DFT results

Pb2SnSeTe2 (space group P-3m1) | GGA-PBE | cell volume V 196.5 Å³ | number of atoms in the cell 6 | volume per atom 32.75 Å³
hexagonal Pb4SSe3 (space group P-6m2, No. 187) | PET-OMat-S (machine-learned potential) | cell volume V 287.2 Å³ | number of formula units Z 1 | volume per atom 35.90 Å³
orthorhombic NdSn2Sb2 (space group Fmmm, No. 69) | r²SCAN+rVV10 | unit cell volume 1152 Å³ | number of atoms in the cell 40 | volume per atom 28.79 Å³
orthorhombic AlBN2 (space group Cmc21, No. 36) | r2SCAN meta-GGA | cell volume (16 atoms) 153.8 Å³
triclinic LiZnInSe3 (space group P1, No. 1) | r²SCAN+D3(BJ)-ATM | unit-cell volume (Z = 1) 147.7 Å³ | volume per atom 24.61 Å³
orthorhombic barium cuprate (BaCuO2) (space group Cmmm, No. 65) | HSE06 hybrid DFT | cell volume (Z = 2) 120.5 Å³
MgAl2CGe (space group P3m1) | PET-OMat-S (machine-learned potential) | unit-cell volume 78.33 Å³ | number of atoms in the cell 5
beta-gallium selenide | PBE+D3(BJ) | volume of the unit cell 196.2 Å³ | number of formula units Z 4
cubic La4Se3S (space group Pm-3m, No. 221) | DFT-LDA | unit cell volume 210.2 Å³ | number of formula units Z 1 | volume per atom 26.28 Å³
triclinic SiGe3N4O2 (space group P1, No. 1) | GGA-PBEsol | unit cell volume (10 atoms) 128.0 Å³
Pd3VTe8 (space group C2/m) | r²SCAN+rVV10 | volume of the unit cell (24 atoms) 601.9 Å³
cubic Ra2UPuO6 (space group Fm-3m, No. 225) | r²SCAN+U | unit cell volume (40 atoms) 716.0 Å³
Fe2NiPd (space group P4/mmm) | DFT-LDA | cell volume (Z = 1) 46.47 Å³ | volume per atom 11.62 Å³
rhombohedral Li4Au2GePb (space group R3m, No. 160) | GGA-PBEsol | cell volume V (hexagonal axes, 24 atoms) 395.6 Å³
hexagonal K6VAsTe3 (space group P63mc, No. 186) | r²SCANh | unit-cell volume (22 atoms) 845.7 Å³
ScGeBiTe4 (space group R3m) | r²SCAN+rVV10 | unit-cell volume (hexagonal axes, 21 atoms) 643.6 Å³ | volume per atom 30.65 Å³